DFT results

(010)-oriented Sc15ZrMo8O48 surface (#1) | r²SCAN | surface energy: 0.86 J/m2
(310)-oriented NbO-type WN surface | r²SCAN | surface energy: 2.58 J/m2
(013)-oriented ScTeI surface (#59) | r2SCAN+D4 | surface energy: 0.19 J/m2
(001)-oriented Y2BC2 surface (#139) | r2SCAN+rVV10 | surface energy: 1.87 J/m2